Computed values

[hybrid DFT (HSE06)] trigonal ordered Rb₁.₅Na₀.₅CoBr₄ [P3̄m1]: max abs(m) in Co atomic spheres = 2.59 Bohr magnetons
[hybrid DFT (HSE06)] Na2Ce2Br7 [Imm2]: max abs(m) in Ce atomic spheres = 1.19 Bohr magnetons
[hybrid DFT (HSE06)] monoclinic Hf₂PaSe₆ [C2/m]: max abs(m) in Pa atomic spheres = 0.92 Bohr magnetons
[hybrid DFT (HSE06)] orthorhombic VTl₂Cl₃F [Immm]: max abs(m) in V atomic spheres = 2.20 Bohr magnetons
[hybrid DFT (HSE06)] Ni(UO2)2(AsO4)2·12H2O [P-1]: max abs(m) in Ni atomic spheres = 1.75 Bohr magnetons
[hybrid DFT (HSE06)] rhombohedral NiTlK₂F₆ [R3̄]: max abs(m) in Ni atomic spheres = 1.73 Bohr magnetons
[hybrid DFT (HSE06)] Ba2InZrTe5 [Cmc21]: max abs(m) in Zr atomic spheres = 0.55 Bohr magnetons
[hybrid DFT (HSE06)] BiFeVO5 [P-1]: max abs(m) in Fe atomic spheres = 3.43 Bohr magnetons
[hybrid DFT (HSE06)] cubic ordered Mg₀.₅Cd₀.₅Cr₂O₄ [F4̄3m]: max abs(m) in Cr atomic spheres = 2.47 Bohr magnetons
[hybrid DFT (HSE06)] Li2RuO3 [C2/c]: max abs(m) in Ru atomic spheres = 0.62 Bohr magnetons
[hybrid DFT (HSE06)] KLiWF6 [C2/c]: max abs(m) in W atomic spheres = 0.92 Bohr magnetons
[hybrid DFT (HSE06)] tetragonal RhCeAsO [P4/nmm]: max abs(m) in Ce atomic spheres = 0.92 Bohr magnetons
[hybrid DFT (HSE06)] tetragonal CrIn₂CdCl₆ [I4/m]: max abs(m) in Cr atomic spheres = 3.44 Bohr magnetons
[hybrid DFT (HSE06)] triclinic C₁₈H₂₂CuN₄O₈S₂ [P1̄]: max abs(m) in Cu atomic spheres = 0.68 Bohr magnetons
[hybrid DFT (HSE06)] monoclinic CsAlVO(PO₄)₂·H₂O [P2₁/c]: max abs(m) in V atomic spheres = 0.72 Bohr magnetons, max abs(m) in O atomic spheres = 0.11 Bohr magnetons
[hybrid DFT (HSE06)] monoclinic V₂Ba₂KF₁₁ [C2/m]: max abs(m) in V atomic spheres = 1.52 Bohr magnetons
[hybrid DFT (HSE06)] triclinic CoCuTlCl₅ [P1]: max abs(m) in Co atomic spheres = 2.59 Bohr magnetons, max abs(m) in Cu atomic spheres = 0.66 Bohr magnetons, max abs(m) in Cl atomic spheres = 0.13 Bohr magnetons
[hybrid DFT (HSE06)] monoclinic BiSr₃O₆ [P2₁/c]: max abs(m) in O atomic spheres = 0.27 Bohr magnetons
[hybrid DFT (HSE06)] tetragonal ZrCrBa₂O₆ [I4/mmm]: max abs(m) in Cr atomic spheres = 1.70 Bohr magnetons
[hybrid DFT (HSE06)] spinel cobalt(II) orthosilicate: max abs(m) in Co atomic spheres = 2.64 Bohr magnetons, max abs(m) in O atomic spheres = 0.11 Bohr magnetons; vs observed: Co2SiO4 (olivine, Pnma): ordered moment = 3.3 μB (for Co, neutron diffraction)
[hybrid DFT (HSE06)] monoclinic CoZnF₅ [C2/c]: max abs(m) in Co atomic spheres = 3.17 Bohr magnetons, max abs(m) in F atomic spheres = 0.14 Bohr magnetons
[hybrid DFT (HSE06)] Ce3NbO7 [Cmcm]: max abs(m) in Ce atomic spheres = 0.94 Bohr magnetons
[hybrid DFT (HSE06)] trigonal Nb₂TaTe₂Se₄ [P3m1]: max abs(m) in Nb atomic spheres = 0.62 Bohr magnetons, max abs(m) in Ta atomic spheres = 0.39 Bohr magnetons
[hybrid DFT (HSE06)] orthorhombic ScCa₃Se₄ [Cmmm]: max abs(m) in Sc atomic spheres = 0.25 Bohr magnetons
[hybrid DFT (HSE06)] monoclinic Rb₃Cs₂F₆ [C2/m]: max abs(m) in F atomic spheres = 0.17 Bohr magnetons
[hybrid DFT (HSE06)] TlBiMnBr6 [P-31c]: max abs(m) in Mn atomic spheres = 4.57 Bohr magnetons
[hybrid DFT (HSE06)] monoclinic Al₁₄Cu₃S₂₄ [Cm]: max abs(m) in S atomic spheres = 0.34 Bohr magnetons, max abs(m) in Cu atomic spheres = 0.26 Bohr magnetons
[hybrid DFT (HSE06)] monoclinic NiMn₂P₃O₁₂ [C2]: max abs(m) in Mn atomic spheres = 3.27 Bohr magnetons, max abs(m) in Ni atomic spheres = 1.76 Bohr magnetons
[hybrid DFT (HSE06)] tetragonal CoPbRb₂O₄ [I4̄]: max abs(m) in Co atomic spheres = 2.50 Bohr magnetons
[hybrid DFT (HSE06)] monoclinic MoKCl₆ [Cm]: max abs(m) in Mo atomic spheres = 0.69 Bohr magnetons
[hybrid DFT (HSE06)] monoclinic Na₂Ni₃P₂O₁₀H₂ [C2/m]: max abs(m) in Ni atomic spheres = 1.71 Bohr magnetons
[hybrid DFT (HSE06)] triclinic Mn₅WP₆O₂₄ [P1]: max abs(m) in Mn atomic spheres = 4.30 Bohr magnetons